DFT results

formula, space group, system, method, lowest direct exciton binding energy [eV], n_BSE(589 nm)
Cs2P2SO5, "Imm2, No. 44", biaxially strained by -2% in the (001) plane, HSE06+BSE, 2.419, 1.700